First-principles data

r2SCAN predicts that BaSnP in P4/nmm has a volume of the unit cell (Z = 2) of 196.3 Å³ and a volume per atom of 32.71 Å³. PET-OMAD-S (machine-learned potential) predicts that Nb2MoRu in P4/mmm, no. 123 has a volume of the unit cell (4 atoms) of 63.41 Å³ and a volume per atom of 15.85 Å³. PBE gives Ga2AlP3 in I-4m2 a volume of the unit cell of 254.2 Å³ and a number of formula units Z of 2. PBE+D4 gives indium monoselenide (InSe) in R3m, no. 160 a volume of the unit cell (hexagonal axes, 12 atoms) of 353.5 Å³ and a volume per atom of 29.46 Å³. PBEsol predicts that Ca2AuPd in P4/mmm has a volume of the unit cell of 87.57 Å³ and a number of atoms in the cell of 4. r2SCAN gives Na2ScCrO4 in P2/m, no. 10 a volume of the unit cell of 87.17 Å³, a number of formula units Z of 1 and a volume per atom of 10.90 Å³. PBEsol gives CuInGe2O6 in R3, no. 146 a volume of the unit cell (hexagonal axes, 30 atoms) of 322.8 Å³ and a volume per atom of 10.76 Å³. r2SCAN predicts that thallium tricyanomethanide (TlC4N3) in P-1, no. 2 has a volume of the unit cell (16 atoms) of 305.0 Å³. PBE predicts that Co4GeSi3 in R3, no. 146 has a volume of the unit cell (hexagonal axes, 24 atoms) of 271.8 Å³ and a volume per atom of 11.32 Å³. HSEsol predicts that CdPbS2 in P4/mmm, no. 123 has a volume of the unit cell of 90.75 Å³, a number of formula units Z of 1 and a volume per atom of 22.69 Å³. r2SCAN predicts that Ga4Al3P2As5 in Imm2, no. 44 has a volume of the unit cell of 618.3 Å³ and a number of atoms in the cell of 28. PBEsol gives Ga2InN3 in P-3m1 a volume of the unit cell of 62.74 Å³, a number of formula units Z of 1 and a volume per atom of 10.46 Å³. HSE06 predicts that Ca2MgZnAs2I2 in P3m1, no. 156 has a volume of the unit cell (8 atoms) of 241.3 Å³ and a volume per atom of 30.16 Å³. r2SCAN predicts that GeSiC in I41md has a volume of the unit cell (12 atoms) of 169.1 Å³ and a volume per atom of 14.09 Å³. PBEsol predicts that Ti2P in P-62m has a volume of the unit cell (9 atoms) of 129.0 Å³. PBEsol gives Ca3PbF8 in Pm-3m, no. 221 a volume of the unit cell of 171.2 Å³ and a number of formula units Z of 1. MS-PBEl gives SrBi2O6 in P-31m a volume of the unit cell of 150.8 Å³, a number of atoms in the cell of 9 and a volume per atom of 16.75 Å³. r2SCAN+SOC predicts that PdAgZnCd in F-43m, no. 216 has a volume of the unit cell (Z = 4) of 260.3 Å³. r2SCAN-L predicts that MgAs2O6 in P-31m has a volume of the unit cell of 90.50 Å³, a number of formula units Z of 1 and a volume per atom of 10.06 Å³. r2SCAN+D4 predicts that ZnZrN2 in R-3m, no. 166 has a volume of the unit cell (hexagonal axes) of 281.5 Å³ and a number of atoms in the cell of 24. r2SCAN predicts that NaLiMnS2 in P3m1, no. 156 has a volume of the unit cell (5 atoms) of 94.60 Å³ and a volume per atom of 18.92 Å³. PBE gives cubic titanium dioxide in Fm-3m, no. 225 a volume of the unit cell (12 atoms) of 113.0 Å³ and a volume per atom of 9.420 Å³. r2SCAN+rVV10 gives vanadium(V) oxyfluoride (VOF3) in Pna21, no. 33 a volume of the unit cell (20 atoms) of 248.6 Å³. r2SCAN gives CoRhAlGe2 in P3m1, no. 156 a volume of the unit cell of 72.25 Å³ and a number of atoms in the cell of 5. HSE06 gives chalcopyrite CuGaSe2 in I-42d a volume of the unit cell of 354.5 Å³, a number of formula units Z of 4 and a volume per atom of 22.16 Å³. r2SCAN+U predicts that LiCuZnCrO4 in P2/m, no. 10 has a volume of the unit cell (8 atoms) of 75.36 Å³. r2SCAN gives Be2Pb3S3Se2 in R-3m, no. 166 a volume of the unit cell (hexagonal axes, Z = 3) of 643.0 Å³. Tersoff (force field) gives GeSi2 in P-3m1, no. 164 a volume of the unit cell (Z = 2) of 125.1 Å³ and a volume per atom of 20.85 Å³. PBE predicts that TiWO5 in Pmn21, no. 31 has a volume of the unit cell of 189.7 Å³, a number of atoms in the cell of 14 and a volume per atom of 13.55 Å³. HSE06 predicts that Pb4Zn2N2AsP in Pm, no. 6 has a volume of the unit cell of 233.3 Å³, a number of formula units Z of 1 and a volume per atom of 23.33 Å³. PET-OMAD-S (machine-learned potential) gives Rh2PtCu3 in Pm, no. 6 a volume of the unit cell of 76.67 Å³ and a number of formula units Z of 1. MACE-MPA-0 (machine-learned potential) gives D03 Fe3Ga in Fm-3m, no. 225 a volume of the unit cell (16 atoms) of 196.9 Å³.